Calculated properties

## Sc2Co12Si7 (scandium cobalt silicide) in P-6
r2SCAN meta-GGA results
conventional cell volume (21 atoms): 249.3 Å³

## La2ScRh3Sb4 (lanthanum scandium rhodium antimonide) in P-4m2
r2SCAN meta-GGA results
volume of the unit cell: 230.4 Å³
number of atoms in the cell: 10
volume per atom: 23.04 Å³